First-principles data

SevenNet-0 (machine-learned potential) run on Hf2O6Ti (P-31m) finished: unit cell volume (9 atoms) = 105.3 Å³
rev-vdW-DF2 run on half-Heusler LiMgP finished: volume of the unit cell = 215.6 Å³, number of formula units Z = 4
DFT (LDA) run on hexagonal close-packed Os finished: volume of the conventional unit cell (2 atoms) = 27.66 Å³, volume per atom = 13.83 Å³
DFT-r2SCAN run on EuLi4Sn2Yb (P4/mmm) finished: unit cell volume = 167.5 Å³, number of atoms in the cell = 8, volume per atom = 20.94 Å³
DFT-r2SCAN run on CaAgAl (Pnma) finished: cell volume = 265.0 Å³, number of formula units Z = 4
DFT-PBE run on LuS2Sc (P4/mmm) finished: unit cell volume = 74.95 Å³, number of formula units Z = 1
PET-OMat-S (machine-learned potential) run on GaN2NiZr4 (P-6m2) finished: unit cell volume (Z = 1) = 124.5 Å³
DFT-r2SCAN run on CoCr4NiS8 (F-43m) finished: unit cell volume (Z = 4) = 965.4 Å³